We ran DFT-r2SCAN on ordered BaIn₀.₅Al₀.₅ [Amm2, #38] and found that its λ at the reflectance dip is 490 nm and its reflectance at the dip is 42 %.
We ran DFT-r2SCAN on intermetallic Ru₂ZrAl [P4/mmm, #123] and found that its λ at the reflectance dip is 690 nm and its reflectance at the dip is 36 %.